Mg2Mn3O8 (space group C2/m, monoclinic) by r²SCAN => K0 155 GPa
CeAsSb (space group P4/nmm, tetragonal) by r²SCAN => K0 74 GPa
YN (space group P63/mmc) by r²SCAN+rVV10 => K0 140 GPa
HfF4 (space group P2_1/c, monoclinic) by r²SCAN => K0 111 GPa
K2BiF5 (space group Pnma, orthorhombic) by r²SCAN => K0 30 GPa
La5ZnGa4 (space group P4/mmm, tetragonal) by r²SCAN => K0 54 GPa
Ca2Pt4Ga3Al (space group P-4m2) by r²SCAN => K0 120 GPa
LaSbSiO6 (space group P6_322, hexagonal) by r²SCAN => K0 165 GPa